First-principles data

crystal & symmetry & functional & volumetric mass density [g cm⁻³] & E$_{compound}$ − E$_{competing}$ phases [meV atom⁻¹] & cohesion energy [eV per atom] \\
\hline
NaTaTe$_2$ & P6$_3$/mmc & r2SCAN+rVV10 & 7.68 & 46 & 4.25 \\